Computed values

Formula, Space group, System, Theory, Remark, Result, experiment
Sc2SrSnO6, #146, -, SevenNet-0 (machine-learned potential), -, bulk modulus K 136 GPa, -
SrAuZn, #62, -, hybrid DFT (HSE06), -, formation energy -0.55 eV atom⁻¹, -
CrB-type ThPt, -, -, DFT (r2SCAN), -, DOS at EF with SOC 0.61 per eV per atom, -
MnAlF5, #63, -, r2SCAN+U and HSE06, -, total (electronic + ionic) dielectric constant 7.3, -
Hf3SiO8, #215, -, DFT (r2SCAN), -, shear modulus G 99.0 GPa; Young's modulus E 263 GPa; Poisson's coefficient ν 0.33; crystallographic density Dx 9.20 g/cm^3; inverse volume compressibility 253 GPa; universal elastic anisotropy (AU) 0.12, -
MgAl2O4(100) [Fd-3m]/ZrO2(001) [P42/nmc] interface, -, -, r2SCAN+rVV10 with HSE06 band edges, -, Ev(film) - Ev(substrate) -0.943 eV; Ec(film) - Ec(substrate) 0.635 eV, -
Cs3Bi2I6Cl3, #164, -, HSE06+D3, -, computed minimum vertical gap between the valence and conduction bands 2.62 eV, band gap 2.07 eV
Sr4AuGa3, #25, -, DFT (r2SCAN), -, "ħω_p (intraband, unscreened) 2.88 eV; minimum unscreened plasma energy over polarizations 1.52 eV; lowest plasmon energy 10.54 eV; negative of the ratio of the real to the imaginary part of the permittivity at 633 nm 0.35; solar absorptance αs (opaque) 46 %; T_vis of a 10 nm film 45 %", -
orthorhombic Y2TiO5, -, "yttrium-on-titanium antisite, optimal growth conditions for forming the defect", r2SCAN with HSE06 band edges, -, charge-state +2 formation energy (EF at the VB maximum) 1.66 eV; charge-state 0 formation energy (EF at the VB maximum) 2.56 eV; charge-state -1 formation energy (EF at the VB maximum) 3.72 eV, -
Zn2GeSiN4, #82, T = 300 K, DFT (r2SCAN), -, a-axis lattice thermal conductivity of a single 100 nm grain 14 W/m·K; b-axis lattice thermal conductivity of a single 100 nm grain 14 W/m·K; lattice contribution to the thermal conductivity along c within one grain of size 100 nm 14 W/m·K, -
ICl, P21/c, -, r2SCAN+rVV10, -, "b-axis hole mass mh,b 2.4 m_e; valence-band hole effective mass at an angle of 3° to a 4.0 m_e; hole effective mass at 3° from the c* axis 9.1 m_e", -
Os(0001)/Si2N2O(110) interface, -, -, r2SCAN+rVV10, this method failed its lab check, reversible work per unit area to separate the interface into two free surfaces 2.23 J/m²; work of adhesion (limited to the metal's work of cohesion) 2.23 J/m²; equilibrium contact angle 113 deg, -